| formula | space group | theory | enthalpy of formation [eV atom⁻¹] | lab value |
|---|---|---|---|---|
| Cr₂FeO₄ | Fd3̄m | DFT (PBEsol) | -1.70 | formation enthalpy -1460 kJ/mol (chromite, 298.15 K) |